With HSE06, we obtain for CaCu2O2 (I41/amd) a calculated band gap of 2.75 eV.